We ran r2SCAN+rVV10 on PS4Sr (space group P-1, triclinic) and found that its isochoric heat capacity (50 K) is 39.6 J/(mol K), its isochoric heat capacity (100 K) is 76.8 J/(mol K), its isochoric heat capacity (200 K) is 113.4 J/(mol K), its isochoric heat capacity (298 K) is 129.0 J/(mol K), its isochoric heat capacity (600 K) is 143.4 J/(mol K) and its isochoric heat capacity (1000 K) is 147.6 J/(mol K). We ran r²SCAN on SrO2 (space group C2/c) and found that its isochoric heat capacity (50 K) is 12.0 J/(mol K), its isochoric heat capacity (100 K) is 32.7 J/(mol K), its isochoric heat capacity (200 K) is 54.3 J/(mol K), its isochoric heat capacity (298 K) is 62.4 J/(mol K), its isochoric heat capacity (600 K) is 70.5 J/(mol K) and its isochoric heat capacity (1000 K) is 73.2 J/(mol K). In experiments on SrO2 (I4/mmm), the heat capacity is 69 J/(mol K) (298 K). We ran r2SCAN+rVV10 on barium bromoiodide (BaIBr) (space group Pnma, orthorhombic) and found that its isochoric heat capacity (50 K) is 48.0 J/(mol K), its isochoric heat capacity (100 K) is 66.0 J/(mol K), its isochoric heat capacity (200 K) is 72.6 J/(mol K), its isochoric heat capacity (298 K) is 73.8 J/(mol K), its isochoric heat capacity (600 K) is 74.7 J/(mol K) and its isochoric heat capacity (1000 K) is 74.7 J/(mol K). We ran r2SCAN+rVV10 on ClO3PbV (space group Pnma, orthorhombic) and found that its isochoric heat capacity (50 K) is 34.8 J/(mol K), its isochoric heat capacity (100 K) is 66.6 J/(mol K), its isochoric heat capacity (200 K) is 101.4 J/(mol K), its isochoric heat capacity (298 K) is 118.8 J/(mol K), its isochoric heat capacity (600 K) is 139.2 J/(mol K) and its isochoric heat capacity (1000 K) is 145.8 J/(mol K).